Calculated properties

Q: What does DFT (r2SCAN) give for PdCaF4 (I-4m2, no. 119)?
A: The energy offset between the first and second valence bands is 0.19 eV.

Task: estimate the DFT (r2SCAN) result for YPtSn2 (P4/nmm).
Answer: DOS at the Fermi level 0.29 per eV per atom